Calculated properties

Formula	Space group	System	Functional	Remark	Result
MgCdZn2O4	I-42m	at 300 K	r2SCAN	-	median mean free path (MFP) of heat-conducting phonons 120 nm; median vg (heat carriers) 2.7 km/s; median lifetime of the phonons responsible for heat conduction 33 ps
TiSe/GaAs (100) contact	-	-	r²SCAN with HSE06 band edges	this method failed its lab check	φBn 0.79 eV; φBp 0.43 eV
I41/amd Sn(100) on P-3m1 TiSe2(0001)	-	-	r²SCAN+rVV10	-	work of separation 0.550 J/m^2; shortest interatomic distance across the interface 2.90 Å; contact potential difference Φ(Sn) − Φ(TiSe2) -1.40 eV
rhombohedral CuRh4Sc3	R-3m	(10-11) surface, a half-occupied layer of Cu termination above Rh	r2SCAN	-	displacement of surface copper atoms away from the middle of the slab -0.25 Å